crystal; symmetry; method; result
orthorhombic Pt3Zn; Cmmm, #65; DFT-r2SCAN; "first-neighbor distance r(Pt–Pt) 2.74 Å; NN Pt–Zn separation 2.74 Å"
rhombohedral K4ScNp3Se8; R-3m, #166; r²SCAN+rVV10; "NN Sc–Se separation 2.79 Å; NN Np–Se separation 2.93 Å; NN K–Se separation 3.26 Å"
orthorhombic Na2SnGeSe4; Pmn21, #31; r²SCAN+rVV10; "NN Ge–Se separation 2.36 Å; NN Sn–Se separation 2.63 Å; NN Na–Se separation 2.82 Å"
orthorhombic CaCuF4; Pnc2, #30; r²SCAN+U; "NN Cu–F separation 1.85 Å; NN Ca–F separation 2.19 Å"
monoclinic Ce4N2Te2Se; C2/m, #12; r²SCAN+rVV10; "NN Ce–N separation 2.21 Å; NN Ce–Se separation 2.96 Å; NN Ce–Te separation 3.34 Å"
monoclinic CaSn5Br12; C2/m, #12; r²SCAN+rVV10; "NN Ca–Br separation 2.90 Å; NN Sn–Br separation 2.99 Å"
cubic Sc4AgGa12; Im-3m, #229; DFT-r2SCAN; "NN Ag–Ga separation 2.55 Å; first-neighbor distance r(Ga–Ga) 2.67 Å; NN Sc–Ga separation 2.97 Å"
orthorhombic Y2CoGe3; Pmm2, #25; DFT-r2SCAN; "NN Co–Ge separation 2.28 Å; first-neighbor distance r(Ge–Ge) 2.48 Å; NN Y–Co separation 2.95 Å; NN Y–Ge separation 2.98 Å"
tetragonal Ba2MgGa3Al4; P-4m2, #115; DFT-r2SCAN; "NN Ga–Al separation 2.65 Å; NN Mg–Al separation 2.76 Å; NN Ba–Ga separation 3.47 Å"
TlErTe2; R-3m; r²SCAN+rVV10; "NN Er–Te separation 3.06 Å; NN Tl–Te separation 3.43 Å"
tetragonal VMoRu2; P4/mmm, #123; DFT-r2SCAN; "NN V–Ru separation 2.52 Å; NN Mo–Ru separation 2.79 Å"
Sr3GaN3; P63/m; DFT-r2SCAN; "NN Ga–N separation 1.91 Å; NN Sr–N separation 2.55 Å"